DFT results

Formula	Symmetry	Theory	Field gradient Vzz at Cu [10²¹ V/m²]	Asymmetry η of the gradient at Cu	Quadrupole resonance frequency of ⁶³Cu [MHz]	Quadrupole coupling of ⁶³Cu [MHz]
Y3CuO6	C2/m	r2SCAN+rVV10	-11.70	0.39	31.92	62.25